Simulation summary

According to WC, AgCu₂O₄ in Imma (-1.5% isotropic strain within the (010) plane) has a density of states N(E) averaged over approximately EF ± 0.4 eV of 0.462 states/eV per atom. According to optB88-vdW, SrAgSi in P6₃/mmc has a density of states N(E) averaged over approximately EF ± 0.4 eV of 0.688 states/eV per atom. According to HISS, La₂Ir₃AgSb₄ in C222 has a density of states N(E) averaged over approximately EF ± 0.4 eV of 0.327 states/eV per atom. At the WC level, the neutral Sn vacancy in V₆SnGe in Pm-3 (periodic cell with 32 atoms) shows a density of states N(E) averaged over approximately EF ± 0.4 eV of 1.423 states/eV per atom. According to OFR2, Ti₂CuAl₃ in P3m1 has a density of states N(E) averaged over approximately EF ± 0.4 eV of 0.705 states/eV per atom. At the SOGGA level, SrMgAg₂AlIn in C2/m shows a density of states N(E) averaged over approximately EF ± 0.4 eV of 0.415 states/eV per atom and an alloy formation enthalpy from the P-3m1 parent compounds SrMgAg₂In₂ and SrMgAg₂Al₂ of -0.167 meV atom⁻¹. According to r²SCAN+rVV10, Ta₂WMoCo₈ in P3m1 has a density of states N(E) averaged over approximately EF ± 0.4 eV of 1.135 states/eV per atom, a spin polarization around the Fermi energy of -25.06 % and a maximum atom-resolved spin moment of 1.815 μB. At the DFT-r2SCAN level, Ti₃Mo₃CN₅ in P3m1 shows a density of states N(E) averaged over approximately EF ± 0.4 eV of 0.481 states/eV per atom. At the DFT-HSE06 level, Ta-site Hf (next to 4 Ga, 8 Ta and 3 Zr) in ZrTa₃Ga₂ in Fmm2 (1-in-18 replacement) shows a density of states N(E) averaged over approximately EF ± 0.4 eV of 0.364 states/eV per atom. At the DFT (LDA) level, Pt₅S₃Se₅Te₂ in P3m1 (-3% isotropic strain within the (0001) plane) shows a density of states N(E) averaged over approximately EF ± 0.4 eV of 0.287 states/eV per atom. At the DFT (LDA) level, Pt-site Zn (next to 2 Pt, 4 Si, 4 Ti and 2 Zr) in ZrTiPt₂Si₂ in Pmc2₁ (1-in-8 replacement) shows a density of states N(E) averaged over approximately EF ± 0.4 eV of 0.463 states/eV per atom. At the WC level, Nb₂V₃Al in R-3m shows a density of states N(E) averaged over approximately EF ± 0.4 eV of 1.109 states/eV per atom. According to PBEsol+SOC, Ca2Co4B4ON in Cmmm has a density of states N(E) averaged over approximately EF ± 0.4 eV of 0.539 states/eV per atom. According to DFT (LDA), LaPdIn₂ in Cmcm has a density of states N(E) averaged over approximately EF ± 0.4 eV of 0.596 states/eV per atom. At the DFT-HSE06 level, Ga substituting for Ge in orthorhombic Cu2GeSe3 in Imm2 (1 in 5) shows a density of states N(E) averaged over approximately EF ± 0.4 eV of 0.159 states/eV per atom. According to DFT-HSE06, Ta substituting for Ca in Ca2Pd3Ga in R-3m (12.5% Ta) has a density of states N(E) averaged over approximately EF ± 0.4 eV of 0.376 states/eV per atom. According to r²SCAN+D3(BJ)-ATM+SOC, In substituting for Hf (8-fold site) in Hf5Ge3 in P63/mcm (1 in 20) has a density of states N(E) averaged over approximately EF ± 0.4 eV of 0.507 states/eV per atom. At the rVV10 level, W₃VS₆Se₂ in P3m1 shows a density of states N(E) averaged over approximately EF ± 0.4 eV of 0.143 states/eV per atom, a spin polarization around the Fermi energy of -27.67 % and a maximum atom-resolved spin moment of 0.716 μB. According to DFT-r2SCAN, neutral antisite Ti on the Zr sublattice (site 2 of 2) in HfZr₂Ti₂N₅ in I4mm (periodic cell with 50 atoms) has a density of states N(E) averaged over approximately EF ± 0.4 eV of 0.400 states/eV per atom. At the r²SCAN+D3(BJ)+SOC level, a neutral Sb-on-Y antisite (next to 3 Sb and 3 Te) in Y8Sb3PTe4 in R-3m (32-atom cell) shows a density of states N(E) averaged over approximately EF ± 0.4 eV of 0.394 states/eV per atom. At the DFT-HSE06 level, ZrW2AlC2 in P63/mmc (remark: doubtful: the average over energy may be far from the value at the Fermi level itself, and can even change the other way) shows a density of states N(E) averaged over approximately EF ± 0.4 eV of 0.347 states/eV per atom. According to BEEF-vdW, Hf₂ZrTe₅Se in Cm has a density of states N(E) averaged over approximately EF ± 0.4 eV of 0.266 states/eV per atom. At the DFT-PBEsol level, A15 Nb₃Pt shows a density of states N(E) averaged over approximately EF ± 0.4 eV of 1.083 states/eV per atom, a VRH shear modulus G of 90.17 GPa, a Young's modulus (Voigt–Reuss–Hill average) of 238.7 GPa, an elastic modulus C11 of 411.9 GPa, an elastic modulus C12 of 131.8 GPa and an elastic modulus C44 of 66.66 GPa. According to DFT-r2SCAN, YCoFeSiGe in P-4m2 (superlattice with 1/1 periodicity) has a density of states N(E) averaged over approximately EF ± 0.4 eV of 0.530 states/eV per atom.